Simulation summary

When the Y-vacancy pair (Y_{Zr}–V_{O}) in ordered Hf0.5Zr0.5O2 (Pc) (an ordered alloy) is calculated with r2SCAN, the binding energy (positive if they attract) (Y_Zr(0) + v_O(+2) → Y_Zr–v_O(+2)) is 0.46 eV, the binding energy (positive if they attract) (Y_Zr(-1) + v_O(+2) → Y_Zr–v_O(+1)) is 0.63 eV, the binding energy (positive if they attract) (Y_Zr(-1) + v_O(+1) → Y_Zr–v_O(0)) is 0.51 eV, the binding energy (positive if they attract) (Y_Zr(-1) + v_O(0) → Y_Zr–v_O(-1)) is -0.04 eV and the binding energy (positive if they attract) (Y_Zr(-1) + v_O(-2) → Y_Zr–v_O(-3)) is -0.23 eV.
We ran r2SCAN on intermetallic Ca6Ag5Au (Cmmm) and found that its mean Bader basin volume (Ca) is 14.9 Å³, its mean Bader basin volume (Ag) is 34.1 Å³ and its mean Bader basin volume (Au) is 37.0 Å³.
When the (102) surface of ZnGaAlSe4 (I-4) is calculated with r2SCAN+rVV10, the surface energy is 0.71 J/m².
We ran r2SCAN+rVV10 on Pd5SnSe2 (I4/mmm) and found that its exfoliation energy is 34.8 meV/Å², its exfoliation energy is 69 meV/atom, its layer states at Fermi level is 0.47 per eV per atom, its layer work function is 5.04 eV and its layer thickness between outermost nuclei is 6.99 Å.